DFT results

Compound & Space group & Functional & Result \\
\hline
Nb$_4$AuC$_2$As & P$\bar{6}$m2, no. 187 & DFT-r2SCAN & energy above the convex hull 16 meV atom⁻¹; atomization energy per atom 6.51 eV/atom; DOS at the Fermi level 0.32 per eV per atom; unrenormalised electronic heat capacity coefficient 6.08 mJ/(mol K²); D$_{calc}$ 9.42 g/cm³; formation enthalpy with spin-orbit coupling -0.611 eV/atom \\
Ca$_3$Pd$_2$Au & P4/mmm, no. 123 & DFT-r2SCAN & energy above the convex hull 25 meV atom⁻¹; atomization energy per atom 3.70 eV/atom; DOS at the Fermi level 0.34 per eV per atom; unrenormalised electronic heat capacity coefficient 4.80 mJ/(mol K²); D$_{calc}$ 6.61 g/cm³; formation enthalpy with spin-orbit coupling -0.718 eV/atom \\
Ba$_2$IrAgN & P4/mmm, no. 123 & r2SCAN+rVV10 & energy above the convex hull 0.0 meV atom⁻¹; atomization energy per atom 4.57 eV/atom; DOS at the Fermi level 0.37 per eV per atom; unrenormalised electronic heat capacity coefficient 4.35 mJ/(mol K²); D$_{calc}$ 7.84 g/cm³; formation enthalpy with spin-orbit coupling -0.559 eV/atom \\
Pd15AuSn4 & P4/mmm & DFT-r2SCAN & energy above the convex hull 18 meV atom⁻¹; atomization energy per atom 4.30 eV/atom; DOS at the Fermi level 0.67 per eV per atom; unrenormalised electronic heat capacity coefficient 31.6 mJ/(mol K²); D$_{calc}$ 11.82 g/cm³; formation enthalpy with spin-orbit coupling -0.400 eV/atom \\
YAu$_8$Ga$_2$ & C2/m, no. 12 & DFT-r2SCAN & energy above the convex hull 39 meV atom⁻¹; atomization energy per atom 3.71 eV/atom; DOS at the Fermi level 0.27 per eV per atom; unrenormalised electronic heat capacity coefficient 7.0 mJ/(mol K²); D$_{calc}$ 14.7 g/cm³; formation enthalpy with spin-orbit coupling -0.337 eV/atom \\
Nb$_3$O$_8$ & Pmma, no. 51 & DFT-r2SCAN & energy above the convex hull 113 meV atom⁻¹; atomization energy per atom 6.47 eV/atom; DOS at the Fermi level 0.22 per eV per atom; unrenormalised electronic heat capacity coefficient 5.6 mJ/(mol K²); D$_{calc}$ 4.55 g/cm³ \\
Zr$_4$Ni & C2/m, no. 12 & DFT-r2SCAN & energy above the convex hull 93 meV atom⁻¹; atomization energy per atom 5.57 eV/atom; DOS at the Fermi level 1.04 per eV per atom; unrenormalised electronic heat capacity coefficient 12.25 mJ/(mol K²); D$_{calc}$ 6.89 g/cm³ \\
RhPdPt & Pmmn, no. 59 & DFT-r2SCAN & energy above the convex hull 12 meV atom⁻¹; atomization energy per atom 5.09 eV/atom; DOS at the Fermi level 1.57 per eV per atom; unrenormalised electronic heat capacity coefficient 11.13 mJ/(mol K²); D$_{calc}$ 15.32 g/cm³; formation enthalpy with spin-orbit coupling -0.023 eV/atom \\
CaPt$_2$AuO$_6$ & Cmmm, no. 65 & DFT-r2SCAN & energy above the convex hull 58 meV atom⁻¹; atomization energy per atom 4.48 eV/atom; DOS at the Fermi level 0.23 per eV per atom; unrenormalised electronic heat capacity coefficient 5.4 mJ/(mol K²); D$_{calc}$ 9.75 g/cm³; formation enthalpy with spin-orbit coupling -1.110 eV/atom \\
Ta$_2$PdSe$_2$S$_4$ & C2/m, no. 12 & r2SCAN+rVV10 & energy above the convex hull 12 meV atom⁻¹; atomization energy per atom 5.23 eV/atom; DOS at the Fermi level 0.05 per eV per atom; unrenormalised electronic heat capacity coefficient 1.08 mJ/(mol K²); D$_{calc}$ 6.72 g/cm³; formation enthalpy with spin-orbit coupling -0.910 eV/atom \\
Rh$_2$Pt$_6$Zn & P4$_2$/mnm, no. 136 & DFT-r2SCAN & energy above the convex hull 28 meV atom⁻¹; atomization energy per atom 5.32 eV/atom; DOS at the Fermi level 1.02 per eV per atom; unrenormalised electronic heat capacity coefficient 21.60 mJ/(mol K²); D$_{calc}$ 18.07 g/cm³; formation enthalpy with spin-orbit coupling -0.151 eV/atom \\
MgGa$_2$V$_3$O$_8$ & C2/m, no. 12 & r2SCAN+U & energy above the convex hull 1 meV atom⁻¹; DOS at the Fermi level 0.03 per eV per atom; unrenormalised electronic heat capacity coefficient 1.0 mJ/(mol K²); D$_{calc}$ 5.07 g/cm³ \\